| Compound | Symmetry | Method | Resistivity times mean free path along worst axis [×10⁻¹⁶ Ω m²] |
|---|---|---|---|
| Sc2CuGa2 | P4/mbm | r2SCAN meta-GGA | 18.5 |